* α-Bi2O3 [P21/c]: DD-RSH-CAM with spin-orbit coupling theoretical band gap 3.61 eV; vs experiment: band gap = 2.8 eV (approximate)
* LiTlZrF6 [No. 149], ε_biax = +3% in the (0001) plane: HSE06+BSE binding energy of the lowest direct exciton 2.049 eV, energy of the lowest bright exciton 4.987 eV, refractive index at 589 nm with excitons 1.684
* ZrPd5Au6 [No. 65]: r²SCAN states at the Fermi level per eV per atom of its element (Zr 4d) 0.63, states at the Fermi level per eV per atom of its element (Pd 4d) 0.38, states at the Fermi level per eV per atom of its element (Au 5d) 0.12
* amorphous Fe74B15Hf11: r²SCAN (remark: a learned potential made the glass) density 8.73 g/cm³
* SrMgCu2Zn2 [No. 164], constrained to the SrMgAu2Zn2 lattice: HSE06 density of states within about 0.2 eV of the Fermi level 0.410 states/eV per atom
* double perovskite Ba2MgTeO6, mobile electrons: HSE06+SOC Seebeck coefficient at 900 K (doping 1e+18 per cm³) -506 μV/K, Seebeck coefficient at 900 K (doping 1e+19 per cm³) -310 μV/K, Seebeck coefficient at 900 K (doping 1e+20 per cm³) -134 μV/K
* Y2ScHf3N6 [No. 12]: r²SCAN theoretical band gap 0.00 eV
* Al2Ga2N3As [No. 156], -1.2% strain applied along the [0001] axis: OFR2 density of states within about 0.2 eV of the Fermi level 0.099 states/eV per atom, energy relative to the unstrained cell 1.526 meV/atom, uniaxial stress, positive in tension -2.459 GPa
* MgSiPSb [No. 24]: DD-r2SCANH theoretical smallest direct gap 1.512 eV
* Na3TlCl4 [Pmmm]: r2SCAN+rVV10 energy above hull 56 meV/atom, cohesive energy 3.23 eV/atom, density 3.46 g/cm³, formation energy with spin-orbit coupling -1.837 eV/atom
* Cu2ZrTeSe2 [C2/m]: r²SCAN mean Bader charge (Cu) 0.28 e, mean Bader charge (Zr) 1.84 e, mean Bader charge (Te) -0.66 e, mean Bader charge (Se) -0.87 e
* Ni3Rh4Ir2 [No. 12]: r2SCAN+SOC magnetic anisotropy constant 2.57 MJ/m³, magnetic anisotropy energy 0.62 meV per magnetic atom, magnetic anisotropy field 16 T, magnetic hardness parameter 4.49, bound on the energy product 32 kJ/m³, spin magnetisation 0.40 T
* ZnSeO4 [No. 216]: r²SCAN density 2.55 g/cm³, energy above competing phases 137 meV/atom, cohesive energy 3.46 eV/atom
* Ru(0001) on TaN(10−11) (ε-TaN structure): r2SCAN+rVV10 work of separation 3.86 J/m², work of adhesion (at most twice the metal's surface energy) 3.86 J/m², contact angle 79.0 degrees, spacing 1.73 Å
* Ca2YNpN4 [P2/m]: r²SCAN mean Bader basin volume (Ca) 12.4 Å³, mean Bader basin volume (Y) 12.9 Å³, mean Bader basin volume (Np) 16.2 Å³, mean Bader basin volume (N) 16.2 Å³
* Rb2UPuO6 [No. 225]: r2SCAN+U energy above hull 55 meV/atom, density 7.61 g/cm³